Calculated properties

TlGdBeF6 [P2_1/m, monoclinic]
functional: r2SCAN meta-GGA
E_hull: 0.0 meV/atom
cohesive energy (E_coh): 5.27 eV per atom
density ρ: 6.30 g/cc
DFT+SOC formation energy: -3.565 eV per atom

K2Si2S5 [C2/c]
functional: r2SCAN+rVV10
E_hull: 0.0 meV/atom
cohesive energy (E_coh): 4.15 eV per atom
density ρ: 2.14 g/cc

RaTiSi3O9 [P-6c2]
functional: r2SCAN meta-GGA
E_hull: 0.0 meV/atom
cohesive energy (E_coh): 6.45 eV per atom
density ρ: 4.35 g/cc
DFT+SOC formation energy: -3.187 eV per atom

Tl3NdDy2Te6 [C2/m, monoclinic]
functional: r2SCAN+rVV10
remark: 4f levels left out
E_hull: 2 meV/atom
density ρ: 7.40 g/cc
DFT+SOC formation energy: -1.202 eV per atom